Within r2SCAN, PbTiO3 in Pm-3m, No. 221 (in the PbWO3 lattice) is found to have a minimum optical phonon frequency ω_min at the Γ point (imaginary modes negative) of -239.2 1/cm. Cu2TlGaSe4 in I-42m, No. 121 was studied in r2SCAN, where its minimum optical phonon frequency ω_min at the Γ point (imaginary modes negative) equals 49.39 1/cm. Within PBEsol, HfGe2 in Cmcm (-1.5% biaxial strain in the (010) plane) is found to have a minimum optical phonon frequency ω_min at the Γ point (imaginary modes negative) of 82.65 1/cm. SnTe in Pnma (at 2 GPa) was studied in rVV10, where its minimum optical phonon frequency ω_min at the Γ point (imaginary modes negative) equals 19.30 1/cm.